We ran DFT-r2SCAN on tetragonal Cs$_{4}$WF$_{10}$ (cesium tungsten fluoride) (I4, No. 79) and found that its average atomic basin volume of cesium from Bader analysis is 37.3 Å³, its average atomic basin volume of tungsten from Bader analysis is 7.7 Å³ and its average atomic basin volume of fluorine from Bader analysis is 15.8 Å³.
We ran DFT-r2SCAN on hexagonal ordered Hf$_{0.5}$Ti$_{0.5}$N (P6$_{3}$/mmc, No. 194) and found that its average atomic basin volume of hafnium from Bader analysis is 10.1 Å³, its average atomic basin volume of titanium from Bader analysis is 9.4 Å³ and its average atomic basin volume of nitrogen from Bader analysis is 11.6 Å³.